TaNb2Al12 (space group Cm)
functional: PBEsol
unit cell volume: 502.1 Å³
number of atoms in the cell: 30

rubidium hexafluoroscandate (Rb$_{3}$ScF$_{6}$) (space group Fm$\bar{3}$m)
functional: PBE
volume of the unit cell (40 atoms): 832.0 Å³

CaLaIn4 (space group F-43m)
functional: mBEEF
unit cell volume: 651.4 Å³
number of formula units Z: 4
volume per atom: 27.14 Å³

SiC$_{7}$ (space group P$\bar{4}$3m)
functional: PET-OMAD-S (machine-learned potential)
cell volume V (Z = 1): 54.39 Å³

SrCaSSe (space group R3m)
functional: SevenNet-l3i5 (machine-learned potential)
cell volume (hexagonal axes, 12 atoms): 326.8 Å³

maslovite (BiPtTe)
functional: r2SCAN
volume of the unit cell: 303.8 Å³
number of formula units Z: 4

BaMg$_{2}$AgSi (space group Fmm2)
functional: PBEsol
unit-cell volume: 489.5 Å³
number of atoms in the cell: 20

Ag$_{7}$ZrF$_{15}$ (space group Cm)
functional: r2SCAN
volume of the unit cell: 656.4 Å³
number of formula units Z: 2